Simulation summary

YHfCu (I4/mmm) | DFT (r2SCAN) | R(450 nm): 47 % | R(550 nm): 52 % | R(633 nm): 49 % | R(650 nm): 50 %
ZrTe₃ (zirconium tritelluride) (Cmcm) | r2SCAN+rVV10 | R(450 nm): 36 % | R(550 nm): 38 % | R(633 nm): 39 % | R(650 nm): 40 %
CuAu6In (P4/mmm) | DFT (r2SCAN) | R(450 nm): 51 % | R(550 nm): 51 % | R(633 nm): 79 % | R(650 nm): 84 %
Hf₂Ir₃Zn₂ (C2/m) | DFT (r2SCAN) | R(450 nm): 43 % | R(550 nm): 50 % | R(633 nm): 49 % | R(650 nm): 49 %
Mg4Au2Ge (R-3m) | DFT (r2SCAN) | R(450 nm): 76 % | R(550 nm): 71 % | R(633 nm): 67 % | R(650 nm): 67 %
Y₂FeNiC (P4/mmm) | DFT (r2SCAN) | R(450 nm): 43 % | R(550 nm): 49 % | R(633 nm): 48 % | R(650 nm): 48 %
PtSnTe₄ (P2/m) | r2SCAN+rVV10 | R(450 nm): 55 % | R(550 nm): 61 % | R(633 nm): 60 % | R(650 nm): 60 %
TaMoIr6 (P4/mmm) | DFT (r2SCAN) | R(450 nm): 64 % | R(550 nm): 62 % | R(633 nm): 63 % | R(650 nm): 63 %
Sn2AsSe (R-3m) | r2SCAN+rVV10 | R(450 nm): 65 % | R(550 nm): 74 % | R(633 nm): 69 % | R(650 nm): 68 %
Sc3Pt3Al2 (P63/mcm) | DFT (r2SCAN) | R(450 nm): 45 % | R(550 nm): 49 % | R(633 nm): 53 % | R(650 nm): 54 %
Ta₆AlSi (Pm3̄) | DFT (r2SCAN) | R(450 nm): 56 % | R(550 nm): 56 % | R(633 nm): 56 % | R(650 nm): 57 %